Simulation summary

Within DFT-r2SCAN, Ta2MgB4C in P6_3/mmc is found to have a mass density of 9.34 g/cm^3, a cohesive energy per atom of 6.80 eV/atom and a D(E_F) of 0.10 per eV per atom. Ru2LaGe2 in I4/mmm was studied in DFT-r2SCAN, where its mass density equals 8.58 g/cm^3, its energy relative to the most stable decomposition products equals -128 meV/atom, its cohesive energy per atom equals 5.59 eV/atom and its D(E_F) equals 0.38 per eV per atom. Within DFT-r2SCAN, Al8Au3Pt in Pm-3m is found to have a mass density of 7.76 g/cm^3, an energy relative to the most stable decomposition products of 0 meV/atom, a cohesive energy per atom of 4.34 eV/atom and a D(E_F) of 0.31 per eV per atom. Fe5TiSi2 in I4_1/amd was studied in DFT-PBE, where its mass density equals 7.11 g/cm^3, its energy relative to the most stable decomposition products equals 25 meV/atom, its cohesive energy per atom equals 5.35 eV/atom and its D(E_F) equals 0.60 per eV per atom. Within DFT-r2SCAN, cadmium metatantalate in Cmc2_1 is found to have a mass density of 8.45 g/cm^3 and a cohesive energy per atom of 6.51 eV/atom. In experiments on SbI3 (R-3), the density is 4.92 g/cm³ (290 K) and the cohesive energy is 1.73 eV per atom (heats of formation). Within DFT-PBE, SbI3 in R-3 is found to have a mass density of 4.23 g/cm^3, an energy relative to the most stable decomposition products of -137 meV/atom and a cohesive energy per atom of 2.02 eV/atom. As measured, Ta2B (I4/mcm) has a density of 15.24 g/cm³ (X-ray density). Ta2B in P-3m1 was studied in DFT-PBEsol, where its mass density equals 14.47 g/cm^3, its mean nearest-neighbor separation equals 2.237 Å, its cell parameter a equals 3.145 Å, its lattice constant c equals 4.994 Å and its mean B-site bond distance (CN = 6) equals 2.237 Å. V2LiO4 in P4_1 was studied in r²SCAN+U, where its mass density equals 4.07 g/cm^3. NbThN2 in R-3m was studied in DFT-r2SCAN, where its mass density equals 10.93 g/cm^3, its energy relative to the most stable decomposition products equals 213 meV/atom, its cohesive energy per atom equals 6.87 eV/atom and its D(E_F) equals 0.35 per eV per atom. Within DFT-r2SCAN, cuprite-type gold(I) oxide is found to have a mass density of 12.88 g/cm^3 and a cohesive energy per atom of 3.17 eV/atom. SiF3 in C2/m was studied in r²SCAN+D4, where its mass density equals 2.41 g/cm^3 and its energy relative to the most stable decomposition products equals 68 meV/atom. Ru3La8I4 in R-3m was studied in DFT-PBEsol, where its mass density equals 6.69 g/cm^3 and its D(E_F) equals 0.55 per eV per atom. Within DFT-PBE, double perovskite AlNaK2H6 is found to have a mass density of 1.66 g/cm^3, an energy relative to the most stable decomposition products of -41 meV/atom and a cohesive energy per atom of 2.23 eV/atom. Within r²SCAN+U, NiAgF3 in Cmcm is found to have a mass density of 6.15 g/cm^3. RbK2Au7 in Cmmm was studied in DFT-r2SCAN, where its mass density equals 9.47 g/cm^3, its energy relative to the most stable decomposition products equals 11 meV/atom, its cohesive energy per atom equals 2.95 eV/atom and its D(E_F) equals 0.20 per eV per atom. Within DFT-r2SCAN, matlockite-type SrClF in P4/nmm is found to have a mass density of 3.97 g/cm^3, an energy relative to the most stable decomposition products of -57 meV/atom and a cohesive energy per atom of 4.93 eV/atom. Within DFT-r2SCAN, Ti2LaBaO6 in P4/mmm is found to have a mass density of 6.24 g/cm^3, an energy relative to the most stable decomposition products of -12 meV/atom, a cohesive energy per atom of 6.74 eV/atom and a D(E_F) of 0.28 per eV per atom. Within DFT-r2SCAN, Os2ReNb in Cmcm is found to have a mass density of 18.08 g/cm^3, an energy relative to the most stable decomposition products of 172 meV/atom, a cohesive energy per atom of 7.58 eV/atom and a D(E_F) of 1.03 per eV per atom. Within DFT-PBE, InKTe2 in I-42d is found to have a mass density of 3.97 g/cm^3 and a cohesive energy per atom of 2.67 eV/atom. Within DFT-r2SCAN, Os2LiKO6 in R3 is found to have a mass density of 6.45 g/cm^3, an energy relative to the most stable decomposition products of 72 meV/atom and a cohesive energy per atom of 5.00 eV/atom. Pt2MgLaSi in P4/nmm was studied in DFT-PBE, where its mass density equals 9.59 g/cm^3, its energy relative to the most stable decomposition products equals 35 meV/atom, its cohesive energy per atom equals 5.27 eV/atom and its D(E_F) equals 0.73 per eV per atom. SnKRbI6 in I-4 was studied in r²SCAN+rVV10, where its mass density equals 4.49 g/cm^3 and its cohesive energy per atom equals 2.52 eV/atom. MoV3P4 in P-6m2 was studied in DFT-r2SCAN, where its mass density equals 5.61 g/cm^3, its energy relative to the most stable decomposition products equals 27 meV/atom, its cohesive energy per atom equals 4.99 eV/atom and its D(E_F) equals 0.46 per eV per atom. Nb2RuIr in I4/mmm was studied in DFT-PBE, where its mass density equals 12.40 g/cm^3, its cohesive energy per atom equals 7.35 eV/atom and its D(E_F) equals 1.05 per eV per atom. As measured, IrAs2 (P21/c) has a density of 10.92 g/cm³ (iridarsenite). iridarsenite (IrAs2) in P21/c was studied in DFT-PBE, where its mass density equals 10.50 g/cm^3, its energy relative to the most stable decomposition products equals -96 meV/atom and its cohesive energy per atom equals 4.89 eV/atom. CuCeCs2F6 in Fm-3m was studied in r²SCAN+U, where its mass density equals 5.12 g/cm^3 and its energy relative to the most stable decomposition products equals 153 meV/atom. Within DFT-r2SCAN, SnGe2P4 in I-4 is found to have a mass density of 4.12 g/cm^3, an energy relative to the most stable decomposition products of 62 meV/atom and a cohesive energy per atom of 3.48 eV/atom. PrPd2Si2 in I4/mmm was studied in DFT-PBE, where its mass density equals 7.51 g/cm^3, its energy relative to the most stable decomposition products equals -80 meV/atom and its D(E_F) equals 0.46 per eV per atom. Experiment gives CuInS2 (tetragonal, I-42d) a density of 4.73 g/cm³. Within DFT-PBEsol, CuInS2 in R-3m is found to have a mass density of 4.482 g/cm^3, a mean nearest-neighbor separation of 2.235 Å, a cell parameter a of 3.859 Å, a lattice constant c of 20.89 Å and an average first-shell bond length around the S site of 2.107 Å. rubidium copper trichloride in C2/c was studied in DFT-r2SCAN, where its mass density equals 3.27 g/cm^3, its energy relative to the most stable decomposition products equals -6 meV/atom and its cohesive energy per atom equals 3.08 eV/atom. PtRbCsP2 in Cmcm was studied in r²SCAN+rVV10, where its mass density equals 5.41 g/cm^3, its energy relative to the most stable decomposition products equals -17 meV/atom and its cohesive energy per atom equals 3.64 eV/atom. MnOs2Ge in Fm-3m was studied in DFT-r2SCAN, where its mass density equals 15.61 g/cm^3, its energy relative to the most stable decomposition products equals 60 meV/atom, its cohesive energy per atom equals 5.86 eV/atom and its D(E_F) equals 0.51 per eV per atom.